DFT results

Ni8Ir (I4/mmm, tetragonal) by r2SCAN with spin–orbit coupling -> spin magnetisation 0.83 T
V2Co9Al (P4/mmm) by r2SCAN with spin–orbit coupling -> spin magnetisation 0.70 T
NbCo3 (R-3m, rhombohedral) by r2SCAN with spin–orbit coupling -> spin magnetisation 0.45 T [measured: NbCo3 (C15, Fd-3m): saturation moment per atom = 0.128 μB]
SnVF4 (Cmmm, orthorhombic) by r2SCAN with spin–orbit coupling -> spin magnetisation 0.37 T
CrMn2As4 (C2/m, monoclinic) by r2SCAN with spin–orbit coupling -> spin magnetisation 0.78 T
Ni5Pt2Cu2 (C2/m, monoclinic) by r2SCAN with spin–orbit coupling -> spin magnetisation 0.46 T
Cs2SrV3F12 (C2/m) by r2SCAN with spin–orbit coupling -> spin magnetisation 0.27 T
CaLaCo4 (R3m) by r2SCAN with spin–orbit coupling -> spin magnetisation 0.59 T
Co4Zn9 (I-43m, cubic) by r2SCAN with spin–orbit coupling -> spin magnetisation 0.42 T
Mg2FeRh5Si2 (P4/mbm, tetragonal) by r2SCAN with spin–orbit coupling -> spin magnetisation 0.36 T
V2FePt8 (C2/m, monoclinic) by r2SCAN with spin–orbit coupling -> spin magnetisation 0.14 T
Cs2NaTi3F12 (R-3m, rhombohedral) by r2SCAN with spin–orbit coupling -> spin magnetisation 0.11 T